Calculated properties

| compound | space group | functional | result |
|---|---|---|---|
| Sr2AuAsO6 | C2/m | HSE06 | cell volume 263.3 Å³; number of formula units Z 2 |
| Cd6S5Se | P-3m1 | GGA-PBEsol | conventional cell volume 241.0 Å³; number of formula units Z 1; volume per atom 20.08 Å³ |
| Be3Zn2CdSe3Te3 | Cm | GGA-PBEsol | volume of the unit cell (Z = 2) 557.8 Å³ |
| A-type scandium oxide | - | SevenNet-0 (machine-learned potential) | unit cell volume (Z = 1) 56.34 Å³ |
| CaHfIr2Al | I-4m2 | GGA-PBEsol | cell volume (Z = 2) 196.5 Å³ |
| SrNi2Ge | Cmcm | r²SCAN | unit cell volume 308.8 Å³; number of formula units Z 4; volume per atom 19.30 Å³ |
| Al3P2As | Cm | GGA-PBEsol | cell volume V (24 atoms) 509.9 Å³ |
| Sn2LaBi3Pb2O12 | R3 | MACE-MPA-0+D3(BJ) (machine-learned potential) | cell volume (hexagonal axes, Z = 3) 966.3 Å³; volume per atom 16.11 Å³ |